When HfSn3S8 (space group P3m1, trigonal) is calculated with rev-vdW-DF2, the unit cell volume is 274.7 Å³ and the number of formula units Z is 1.

When La2MgZrO6 (space group C2/m) is calculated with r2SCAN meta-GGA, the unit cell volume (Z = 2) is 264.6 Å³ and the volume per atom is 13.23 Å³.